A Te-on-Mo antisite defect (TeMo) in Zn<sub>2</sub>MoO<sub>4</sub>(TeO<sub>3</sub>) (P2<sub>1</sub>) was studied in r2SCAN with HSE06 band edges (remark: further charges may be stable), where its zero phonon line (hole capture at charge -2) equals 2.71 eV, its relaxation energy (hole capture at charge -2) equals 0.91 eV, its mean phonon energy (hole capture at charge -2) equals 40 meV, its lower bound on the Huang Rhys factor (hole capture at charge -2) equals 23.1, its classical barrier to nonradiative capture (hole capture at charge -2) equals 0.88 eV and its emission peak if radiative (hole capture at charge -2) equals 1.79 eV.

Within r2SCAN with HSE06 band edges, a C dopant on an O site (CO) in lithium scandate (I4<sub>1</sub>/amd) is found to have a zero phonon line (electron capture at charge +4) of 2.98 eV, a relaxation energy (electron capture at charge +4) of 1.35 eV, a mean phonon energy (electron capture at charge +4) of 95 meV, a lower bound on the Huang Rhys factor (electron capture at charge +4) of 14.2, a classical barrier to nonradiative capture (electron capture at charge +4) of 0.49 eV and an emission peak if radiative (electron capture at charge +4) of 1.63 eV.

A Bi vacancy (VBi) in bismuth tantalate (Pnna) was studied in r2SCAN with HSE06 band edges, where its zero phonon line (electron capture at charge +1) equals 3.13 eV, its relaxation energy (electron capture at charge +1) equals 1.68 eV, its mean phonon energy (electron capture at charge +1) equals 89 meV, its classical barrier to nonradiative capture (electron capture at charge +1) equals 0.32 eV, its emission peak if radiative (electron capture at charge +1) equals 1.46 eV and its emission width at 300 K (electron capture at charge +1) equals 0.94 eV.

Within r2SCAN with HSE06 band edges, a Mg-on-Ba antisite defect (MgBa) in BaMgO<sub>2</sub> (barium magnesium oxide) (Cmcm) is found to have a zero phonon line (electron capture at charge +1) of 3.98 eV, a relaxation energy (electron capture at charge +1) of 0.89 eV, a mean phonon energy (electron capture at charge +1) of 48 meV, a lower bound on the Huang Rhys factor (electron capture at charge +1) of 18.4, a classical barrier to nonradiative capture (electron capture at charge +1) of 2.69 eV and an emission peak if radiative (electron capture at charge +1) of 3.09 eV.

Within r2SCAN with HSE06 band edges, a Cr dopant on a Sn site (CrSn) in strontium orthostannate (Cmce) is found to have a zero phonon line (hole capture at charge -1) of 2.49 eV, a relaxation energy (hole capture at charge -1) of 0.89 eV, a mean phonon energy (hole capture at charge -1) of 68 meV, a lower bound on the Huang Rhys factor (hole capture at charge -1) of 13.0, a classical barrier to nonradiative capture (hole capture at charge -1) of 0.72 eV and an emission peak if radiative (hole capture at charge -1) of 1.60 eV.

An Al vacancy (VAl) in olivine-type magnesium thioaluminate (site 4a: 0 0 0) was studied in r2SCAN with HSE06 band edges, where its zero phonon line (electron capture at charge -2) equals 1.80 eV, its relaxation energy (electron capture at charge -2) equals 0.49 eV, its mean phonon energy (electron capture at charge -2) equals 43 meV, its lower bound on the Huang Rhys factor (electron capture at charge -2) equals 11.4, its classical barrier to nonradiative capture (electron capture at charge -2) equals 0.87 eV and its emission peak if radiative (electron capture at charge -2) equals 1.31 eV.

Within r2SCAN with HSE06 band edges, a Mo-on-Bi antisite defect (MoBi) in dibismuth trimolybdenum dodecaoxide (P2<sub>1</sub>/c) (Wyckoff position 4e at (0.09, 0.13, 0.42)) (remark: further charges may be stable) is found to have a zero phonon line (hole capture at charge +2) of 1.98 eV, a relaxation energy (hole capture at charge +2) of 0.99 eV, a mean phonon energy (hole capture at charge +2) of 65 meV, a classical barrier to nonradiative capture (hole capture at charge +2) of 0.25 eV, an emission peak if radiative (hole capture at charge +2) of 0.99 eV and an emission width at 300 K (hole capture at charge +2) of 0.65 eV.

Within r2SCAN with HSE06 band edges, a S dopant on a F site (SF) in strontium nitride fluoride (Fd-3m) (remark: further charges may be stable) is found to have a zero phonon line (electron capture at charge 0) of 1.66 eV, a relaxation energy (electron capture at charge 0) of 0.63 eV, a mean phonon energy (electron capture at charge 0) of 40 meV, a lower bound on the Huang Rhys factor (electron capture at charge 0) of 15.8, a classical barrier to nonradiative capture (electron capture at charge 0) of 0.41 eV and an emission peak if radiative (electron capture at charge 0) of 1.03 eV.

Within r2SCAN with HSE06 band edges, a La-on-Ca antisite defect (LaCa) in Ca<sub>2</sub>LaNbO<sub>6</sub> (calcium lanthanum niobium oxide) (R3) (site 3a: 0 0 0) (remark: further charges may be stable) is found to have a zero phonon line (hole capture at charge 0) of 4.43 eV, a relaxation energy (hole capture at charge 0) of 0.75 eV, a mean phonon energy (hole capture at charge 0) of 80 meV, a classical barrier to nonradiative capture (hole capture at charge 0) of 4.51 eV, an emission peak if radiative (hole capture at charge 0) of 3.68 eV and an emission width at 300 K (hole capture at charge 0) of 0.60 eV.

An interstitial Fe atom (Fe<sub>i</sub>) in 2H-molybdenum(IV) sulfide was studied in HSE, where its zero phonon line (electron capture at charge +2) equals 0.98 eV, its relaxation energy (electron capture at charge +2) equals 0.09 eV, its emission peak if radiative (electron capture at charge +2) equals 0.88 eV and its emission width at 300 K (electron capture at charge +2) equals 0.17 eV.

Within r2SCAN with HSE06 band edges, a P dopant on a Si site (PSi) in α-silicon nitride (6c position, (x, y, z) = (0.09, 0.83, 0.29)) (remark: further charges may be stable) is found to have a zero phonon line (hole capture at charge -1) of 3.90 eV, a relaxation energy (hole capture at charge -1) of 2.24 eV, a mean phonon energy (hole capture at charge -1) of 55 meV, a lower bound on the Huang Rhys factor (hole capture at charge -1) of 41.2, a classical barrier to nonradiative capture (hole capture at charge -1) of 0.31 eV and an emission peak if radiative (hole capture at charge -1) of 1.66 eV.

Within r2SCAN with HSE06 band edges, Li on Ca's site in NaCa2Si3O8(OH) (P-1) (site 2i at 0.36 0.42 0.15) (remark: further charges may be stable) is found to have a zero phonon line (electron capture at charge 0) of 4.62 eV, a relaxation energy (electron capture at charge 0) of 1.43 eV, a mean phonon energy (electron capture at charge 0) of 83 meV, a lower bound on the Huang Rhys factor (electron capture at charge 0) of 17.3, a classical barrier to nonradiative capture (electron capture at charge 0) of 1.77 eV and an emission peak if radiative (electron capture at charge 0) of 3.19 eV.

A Hf dopant on a Sc site (HfSc) in pretulite (scandium orthophosphate) was studied in r2SCAN with HSE06 band edges (remark: further charges may be stable), where its zero phonon line (hole capture at charge 0) equals 5.68 eV, its relaxation energy (hole capture at charge 0) equals 0.80 eV, its mean phonon energy (hole capture at charge 0) equals 96 meV, its lower bound on the Huang Rhys factor (hole capture at charge 0) equals 8.3, its classical barrier to nonradiative capture (hole capture at charge 0) equals 7.45 eV and its emission peak if radiative (hole capture at charge 0) equals 4.88 eV.

Mg vacancy in MgP2O6 (C2/c) (site 4c at 0.25 0.25 0) was studied in r2SCAN with HSE06 band edges (remark: further charges may be stable), where its zero phonon line (electron capture at charge -1) equals 4.64 eV, its relaxation energy (electron capture at charge -1) equals 1.47 eV, its mean phonon energy (electron capture at charge -1) equals 110 meV, its lower bound on the Huang Rhys factor (electron capture at charge -1) equals 13.4, its classical barrier to nonradiative capture (electron capture at charge -1) equals 1.70 eV and its emission peak if radiative (electron capture at charge -1) equals 3.17 eV.

Within r2SCAN+rVV10 with HSE06 band edges, a S-on-Cd antisite defect (SCd) in ordered CdSe<sub>0.75</sub>S<sub>0.25</sub> (Pmn2<sub>1</sub>) (site 2a: 0 0.83 0.48) (remark: further charges may be stable) is found to have a zero phonon line (electron capture at charge +1) of 1.23 eV, a relaxation energy (electron capture at charge +1) of 0.46 eV, a mean phonon energy (electron capture at charge +1) of 25 meV, a classical barrier to nonradiative capture (electron capture at charge +1) of 0.32 eV, an emission peak if radiative (electron capture at charge +1) of 0.77 eV and an emission width at 300 K (electron capture at charge +1) of 0.38 eV.

Within HSE, a Cd-on-P antisite defect (CdP) in cadmium silicon phosphide (I-42d) (remark: further charges may be stable) is found to have a zero phonon line (hole capture at charge 0) of 1.35 eV, a relaxation energy (hole capture at charge 0) of 0.25 eV, a mean phonon energy (hole capture at charge 0) of 27 meV, a lower bound on the Huang Rhys factor (hole capture at charge 0) of 9.1, a classical barrier to nonradiative capture (hole capture at charge 0) of 1.23 eV and an emission peak if radiative (hole capture at charge 0) of 1.10 eV.

A W dopant on a Sb site (WSb) in CsSbH<sub>2</sub>Cl<sub>8</sub> (P-1) was studied in r2SCAN+rVV10 with HSE06 band edges (remark: further charges may be stable), where its zero phonon line (hole capture at charge 0) equals 1.81 eV, its relaxation energy (hole capture at charge 0) equals 0.46 eV, its mean phonon energy (hole capture at charge 0) equals 62 meV, its classical barrier to nonradiative capture (hole capture at charge 0) equals 0.98 eV, its emission peak if radiative (hole capture at charge 0) equals 1.34 eV and its emission width at 300 K (hole capture at charge 0) equals 0.44 eV.

Within r2SCAN with HSE06 band edges, interstitial S in MgS (F-43m) is found to have a zero phonon line (hole capture at charge -2) of 3.46 eV, a relaxation energy (hole capture at charge -2) of 0.82 eV, a mean phonon energy (hole capture at charge -2) of 34 meV, a lower bound on the Huang Rhys factor (hole capture at charge -2) of 24.4, a classical barrier to nonradiative capture (hole capture at charge -2) of 2.12 eV and an emission peak if radiative (hole capture at charge -2) of 2.64 eV.

Within HSE, an interstitial Ta atom (Ta<sub>i</sub>) in alpha-aluminum trifluoride (R-3c) is found to have a zero phonon line (electron capture at charge +3) of 5.80 eV and a mean phonon energy (electron capture at charge +3) of 41 meV.

A N dopant on an O site (NO) in Ti<sub>2</sub>SnO<sub>6</sub> (titanium tin oxide) (P-31m) was studied in r2SCAN with HSE06 band edges, where its zero phonon line (hole capture at charge -1) equals 1.89 eV, its relaxation energy (hole capture at charge -1) equals 1.01 eV, its mean phonon energy (hole capture at charge -1) equals 61 meV, its lower bound on the Huang Rhys factor (hole capture at charge -1) equals 16.5, its classical barrier to nonradiative capture (hole capture at charge -1) equals 0.19 eV and its emission peak if radiative (hole capture at charge -1) equals 0.88 eV.

Mn on Ga's site in Lu5GaS9 (P-1) was studied in r2SCAN with HSE06 band edges, where its zero phonon line (electron capture at charge 0) equals 1.66 eV, its relaxation energy (electron capture at charge 0) equals 0.53 eV, its mean phonon energy (electron capture at charge 0) equals 36 meV, its lower bound on the Huang Rhys factor (electron capture at charge 0) equals 14.9, its classical barrier to nonradiative capture (electron capture at charge 0) equals 0.60 eV and its emission peak if radiative (electron capture at charge 0) equals 1.13 eV.

Within r2SCAN with HSE06 band edges, a Si vacancy (VSi) in MgSiAsP (I2<sub>1</sub>2<sub>1</sub>2<sub>1</sub>) (remark: further charges may be stable) is found to have a zero phonon line (electron capture at charge +1) of 1.16 eV, a relaxation energy (electron capture at charge +1) of 0.62 eV, a mean phonon energy (electron capture at charge +1) of 26 meV, a lower bound on the Huang Rhys factor (electron capture at charge +1) of 24.3, a classical barrier to nonradiative capture (electron capture at charge +1) of 0.12 eV and an emission peak if radiative (electron capture at charge +1) of 0.54 eV.

A Br dopant on a S site (BrS) in sodium tetrasulfide (I-42d) (Wyckoff position 16e at (0.03, 0.25, 0.3)) was studied in r2SCAN with HSE06 band edges, where its zero phonon line (electron capture at charge 0) equals 1.40 eV, its relaxation energy (electron capture at charge 0) equals 0.46 eV, its mean phonon energy (electron capture at charge 0) equals 41 meV, its lower bound on the Huang Rhys factor (electron capture at charge 0) equals 11.2, its classical barrier to nonradiative capture (electron capture at charge 0) equals 0.47 eV and its emission peak if radiative (electron capture at charge 0) equals 0.94 eV.

Within r2SCAN with HSE06 band edges, a N dopant on an O site (NO) in cadmium pyroborate (P-1) (Wyckoff position 2i (0.48, 0.15, 0.7)) is found to have a zero phonon line (hole capture at charge -1) of 2.33 eV, a relaxation energy (hole capture at charge -1) of 0.98 eV, a mean phonon energy (hole capture at charge -1) of 81 meV, a classical barrier to nonradiative capture (hole capture at charge -1) of 0.46 eV, an emission peak if radiative (hole capture at charge -1) of 1.35 eV and an emission width at 300 K (hole capture at charge -1) of 0.69 eV.